First-principles data

r2SCAN gives cubic SnAgLi₂ [F-43m, No. 216] an average DOS within approximately ±0.2 eV of the Fermi level of 0.260 states/eV per atom and an average Fermi velocity of 10.34 10⁵ m/s.
MS2 predicts that Dy2O2Te [I4/mmm] has an average DOS within approximately ±0.2 eV of the Fermi level of 0.810 states/eV per atom, a degree of spin polarisation around E_F of -71.22 % and a maximum site-projected spin moment of 4.738 Bohr magnetons.
RPBE+SOC gives rhombohedral Ga₂Li₃ [R-3m, No. 166] an average DOS within approximately ±0.2 eV of the Fermi level of 0.182 states/eV per atom.
optB88-vdW gives tetragonal NbTaB₂ [P4/mmm, No. 123] an average DOS within approximately ±0.2 eV of the Fermi level of 0.204 states/eV per atom and an average Fermi velocity of 5.352 10⁵ m/s.
AM05 gives NiB [Cmcm] an average DOS within approximately ±0.2 eV of the Fermi level of 0.283 states/eV per atom and an average Fermi velocity of 4.639 10⁵ m/s.
LDA predicts that an atomically thin sheet of 3R-niobium diselenide (4 layers) has an average DOS within approximately ±0.2 eV of the Fermi level of 0.901 states/eV per atom.
PBE+D3(BJ) predicts that an atomically thin sheet of Ce₂TeI₂ (two layers, parallel, I over Te) has an average DOS within approximately ±0.2 eV of the Fermi level of 2.595 states/eV per atom, a degree of spin polarisation around E_F of 80.92 %, a maximum site-projected spin moment of 1.035 Bohr magnetons and an adhesion energy between the two layers of 0.267 J/m2.
PBEsol gives AgZn2 [I4/mcm] an average DOS within approximately ±0.2 eV of the Fermi level of 0.291 states/eV per atom.
RPBE predicts that a sheet of PdTa2S5Se (+3% uniaxial strain along a shortest lattice vector) has an average DOS within approximately ±0.2 eV of the Fermi level of 0.149 states/eV per atom.
r2SCAN predicts that beta′-AgMg (at 10 GPa) has an average DOS within approximately ±0.2 eV of the Fermi level of 0.256 states/eV per atom, an average Fermi velocity of 13.61 10⁵ m/s, an isotropically averaged Drude plasma energy of 8.943 eV and a (ρλ)_avg over directions of 8.779 10⁻¹⁶ Ω m².
PBEsol gives LiAu2Al [Fm-3m] an average DOS within approximately ±0.2 eV of the Fermi level of 0.247 states/eV per atom, an average Fermi velocity of 12.95 10⁵ m/s, a Hill-averaged shear modulus G_H of 38.80 GPa, an E_VRH of 104.6 GPa, a c11 of 137.4 GPa and a c12 of 103.1 GPa.
r2SCAN predicts that Ti2CS [P63/mmc] has an average DOS within approximately ±0.2 eV of the Fermi level of 0.258 states/eV per atom.
PBE gives trigonal W₂Ti [P-3m1, No. 164] an average DOS within approximately ±0.2 eV of the Fermi level of 1.066 states/eV per atom and an average Fermi velocity of 3.649 10⁵ m/s.
r2SCAN predicts that Sn2Cu [P-3m1] has an average DOS within approximately ±0.2 eV of the Fermi level of 0.408 states/eV per atom and an average Fermi velocity of 11.46 10⁵ m/s.
PBEsol gives hexagonal WTaC₂ [P-6m2, No. 187] an average DOS within approximately ±0.2 eV of the Fermi level of 0.411 states/eV per atom.
r2SCAN predicts that tetragonal MoTiN [I4₁md, No. 109] (on the lattice of TiMoC) has an average DOS within approximately ±0.2 eV of the Fermi level of 0.850 states/eV per atom, an isotropically averaged Drude plasma energy of 3.643 eV, a Drude ħω_p (ab-plane component) of 3.956 eV, a free-carrier plasma energy in the c direction of 2.917 eV, a (ρλ)_avg over directions of 10.53 10⁻¹⁶ Ω m² and a basal-plane ρλ of 8.956 10⁻¹⁶ Ω m².
PBEsol gives L12 Al₃Lu an average DOS within approximately ±0.2 eV of the Fermi level of 0.321 states/eV per atom, an average Fermi velocity of 7.480 10⁵ m/s, a Hill-averaged shear modulus G_H of 69.77 GPa, an E_VRH of 164.8 GPa, a c11 of 174.6 GPa and a c12 of 41.73 GPa.
r2SCAN gives Mg2Sb [Fm-3m] an average DOS within approximately ±0.2 eV of the Fermi level of 0.655 states/eV per atom, an average Fermi velocity of 7.852 10⁵ m/s, an isotropically averaged Drude plasma energy of 6.443 eV and a (ρλ)_avg over directions of 9.510 10⁻¹⁶ Ω m².
WC predicts that tetragonal lanthanum nickel borocarbide [I4/mmm, No. 139] has an average DOS within approximately ±0.2 eV of the Fermi level of 0.373 states/eV per atom.
PBE+SOC predicts that B1 niobium carbide has an average DOS within approximately ±0.2 eV of the Fermi level of 0.358 states/eV per atom and an average Fermi velocity of 8.135 10⁵ m/s.
In experiments on unstrained CoSi2 (Fm-3m), the plasma energy is 5.8 eV (optical). r2SCAN gives fluorite-type cobalt disilicide (-3% uniaxial strain along [001]) an average DOS within approximately ±0.2 eV of the Fermi level of 0.320 states/eV per atom, an average Fermi velocity of 7.798 10⁵ m/s, an isotropically averaged Drude plasma energy of 6.582 eV, a Drude ħω_p (ab-plane component) of 6.691 eV, a free-carrier plasma energy in the c direction of 6.359 eV and a (ρλ)_avg over directions of 9.261 10⁻¹⁶ Ω m².
PBE gives tetragonal YC2 [I4/mmm] an average DOS within approximately ±0.2 eV of the Fermi level of 0.255 states/eV per atom and an average Fermi velocity of 9.338 10⁵ m/s.
r2SCAN gives tetragonal VZrB₂ [P4/mmm, No. 123] (on the lattice of ZrVC2) an average DOS within approximately ±0.2 eV of the Fermi level of 0.324 states/eV per atom and an average Fermi velocity of 7.108 10⁵ m/s.
PBE predicts that hexagonal TaZr₂SbN₄ [P-6m2, No. 187] has an average DOS within approximately ±0.2 eV of the Fermi level of 0.389 states/eV per atom.